Calculated properties

Formula & Symmetry & Functional & Result \\
\hline
TiCuSn & I4/mmm & r2SCAN & DOS at the Fermi level (SOC included) 0.40 per eV per atom \\
Sb3AsS6 & Pmc2_1, #26 & r²SCAN+rVV10 & calculated direct gap E_g,dir with spin-orbit coupling included 1.03 eV \\